Calculated properties

Formula	Symmetry	Functional	Result
Ti$_2$CuGa$_3$	No. 69	r2SCAN	gallium 4p occupation number per atom 2.5; mean energy of the filled gallium 4p states measured from the Fermi level -3.76 eV
Na$_2$CrNpO$_6$	No. 14	r²SCAN+U	oxygen 2p occupation number per atom 4.7; occupied O 2p band center relative to the valence band maximum -3.15 eV
Sr$_2$Ag$_3$Zn$_4$In	No. 115	r2SCAN	indium 5p occupation number per atom 3.3; mean energy of the filled indium 5p states measured from the Fermi level -2.36 eV
CoPd$_5$Cu$_6$	No. 71	r2SCAN	cobalt 3d occupation number per atom 7.7; mean energy of the filled cobalt 3d states measured from the Fermi level -2.21 eV; palladium 4d occupation number per atom 9.5; mean energy of the filled palladium 4d states measured from the Fermi level -2.67 eV; copper 3d occupation number per atom 9.8; mean energy of the filled copper 3d states measured from the Fermi level -2.25 eV
KFeIrO$_6$	No. 5	r²SCAN+U	potassium 3p occupation number per atom 6.0; occupied K 3p band center relative to the valence band maximum -11.38 eV; iron 3d occupation number per atom 5.6; occupied Fe 3d band center relative to the valence band maximum -5.56 eV; iridium 5d occupation number per atom 5.8; occupied Ir 5d band center relative to the valence band maximum -5.66 eV
yttrium oxycarbonate	No. 63	r2SCAN	yttrium 4d occupation number per atom 1.2; occupied Y 4d band center relative to the valence band maximum -2.44 eV; carbon 2p occupation number per atom 1.4; occupied C 2p band center relative to the valence band maximum -6.46 eV; oxygen 2p occupation number per atom 4.8; occupied O 2p band center relative to the valence band maximum -2.51 eV
Hf$_6$RuIn$_2$	No. 189	r2SCAN	hafnium 5d occupation number per atom 3.0; mean energy of the filled hafnium 5d states measured from the Fermi level -1.70 eV; ruthenium 4d occupation number per atom 7.3; mean energy of the filled ruthenium 4d states measured from the Fermi level -2.86 eV; indium 5s occupation number per atom 1.1; mean energy of the filled indium 5s states measured from the Fermi level -6.08 eV
Li$_4$Sr$_3$Ge$_2$N$_6$	No. 12	r2SCAN	germanium 4s occupation number per atom 0.9; occupied Ge 4s band center relative to the valence band maximum -9.52 eV; germanium 4p occupation number per atom 1.3; occupied Ge 4p band center relative to the valence band maximum -3.48 eV; nitrogen 2p occupation number per atom 4.6; occupied N 2p band center relative to the valence band maximum -1.79 eV
BaGd$_2$Si$_2$S$_8$	No. 9	r2SCAN	sulfur 3p occupation number per atom 4.8; occupied S 3p band center relative to the valence band maximum -2.05 eV
ThOs4P12	Im-3	r2SCAN	thorium 6d occupation number per atom 2.5; occupied Th 6d band center relative to the valence band maximum -5.14 eV; thorium 5f occupation number per atom 0.8; occupied Th 5f band center relative to the valence band maximum -2.45 eV; osmium 5d occupation number per atom 7.1; occupied Os 5d band center relative to the valence band maximum -3.26 eV
Ni$_3$PdZn$_4$	No. 166	r2SCAN	nickel 3d occupation number per atom 9.1; mean energy of the filled nickel 3d states measured from the Fermi level -1.82 eV; palladium 4d occupation number per atom 9.6; mean energy of the filled palladium 4d states measured from the Fermi level -3.73 eV; zinc 3d occupation number per atom 10; mean energy of the filled zinc 3d states measured from the Fermi level -7.49 eV
CaAuSn	No. 62	r2SCAN	gold 5d occupation number per atom 9.7; mean energy of the filled gold 5d states measured from the Fermi level -4.96 eV; tin 5s occupation number per atom 1.6; mean energy of the filled tin 5s states measured from the Fermi level -7.65 eV; tin 5p occupation number per atom 3.6; mean energy of the filled tin 5p states measured from the Fermi level -2.71 eV
Sb3O7F	Cmmm	r2SCAN	fluorine 2p occupation number per atom 5.6; occupied F 2p band center relative to the valence band maximum -4.18 eV
Zr3MnRu4	P4/mmm	r2SCAN	zirconium 4d occupation number per atom 2.9; mean energy of the filled zirconium 4d states measured from the Fermi level -2.66 eV; manganese 3d occupation number per atom 5.4; mean energy of the filled manganese 3d states measured from the Fermi level -2.77 eV; ruthenium 4d occupation number per atom 7.4; mean energy of the filled ruthenium 4d states measured from the Fermi level -2.35 eV
Ta$_4$Fe$_2$N	No. 227	r2SCAN	tantalum 5d occupation number per atom 3.9; mean energy of the filled tantalum 5d states measured from the Fermi level -2.55 eV; iron 3d occupation number per atom 6.7; mean energy of the filled iron 3d states measured from the Fermi level -2.51 eV; nitrogen 2p occupation number per atom 4.1; mean energy of the filled nitrogen 2p states measured from the Fermi level -6.33 eV
La$_2$Si$_2$I	No. 74	r²SCAN+rVV10	iodine 5p occupation number per atom 5.3; mean energy of the filled iodine 5p states measured from the Fermi level -4.55 eV
CuMnO$_3$F	No. 12	r²SCAN+U	fluorine 2p occupation number per atom 5.6; mean energy of the filled fluorine 2p states measured from the Fermi level -3.97 eV
Mg$_9$Ag$_{11}$In$_4$	No. 65	r2SCAN	silver 4d occupation number per atom 9.9; mean energy of the filled silver 4d states measured from the Fermi level -5.41 eV; indium 5s occupation number per atom 1.4; mean energy of the filled indium 5s states measured from the Fermi level -5.71 eV; indium 5p occupation number per atom 2.8; mean energy of the filled indium 5p states measured from the Fermi level -3.19 eV
BaPd12Ge6	R-3m	r2SCAN	germanium 4p occupation number per atom 2.8; mean energy of the filled germanium 4p states measured from the Fermi level -4.08 eV
Zr$_4$NiPd	No. 65	r2SCAN	zirconium 4d occupation number per atom 3.1; mean energy of the filled zirconium 4d states measured from the Fermi level -1.70 eV; nickel 3d occupation number per atom 8.8; mean energy of the filled nickel 3d states measured from the Fermi level -1.99 eV; palladium 4d occupation number per atom 9.2; mean energy of the filled palladium 4d states measured from the Fermi level -4.04 eV
AcZnAl3	I4mm	r2SCAN	actinium 6d occupation number per atom 2.5; mean energy of the filled actinium 6d states measured from the Fermi level -2.75 eV; actinium 5f occupation number per atom 0.5; mean energy of the filled actinium 5f states measured from the Fermi level -2.87 eV; zinc 3d occupation number per atom 9.9; mean energy of the filled zinc 3d states measured from the Fermi level -7.83 eV
(C$_6$H$_8$N$_2$)(C$_6$Br$_2$F$_4$)	No. 2	r²SCAN+rVV10	carbon 2p occupation number per atom 2.6; occupied C 2p band center relative to the valence band maximum -5.16 eV; hydrogen 1s occupation number per atom 0.7; occupied H 1s band center relative to the valence band maximum -5.24 eV; nitrogen 2p occupation number per atom 3.6; occupied N 2p band center relative to the valence band maximum -3.69 eV
Zr$_2$RhGa$_2$	No. 12	r2SCAN	zirconium 4d occupation number per atom 2.9; mean energy of the filled zirconium 4d states measured from the Fermi level -1.84 eV; rhodium 4d occupation number per atom 8.3; mean energy of the filled rhodium 4d states measured from the Fermi level -2.81 eV; gallium 4s occupation number per atom 1.1; mean energy of the filled gallium 4s states measured from the Fermi level -6.83 eV
cesium zinc arsenide CsZn4As3	P4/mmm, #123	r2SCAN	cesium 5p occupation number per atom 6.0; occupied Cs 5p band center relative to the valence band maximum -9.43 eV; zinc 3d occupation number per atom 10; occupied Zn 3d band center relative to the valence band maximum -7.50 eV; arsenic 4s occupation number per atom 1.8; occupied As 4s band center relative to the valence band maximum -10.88 eV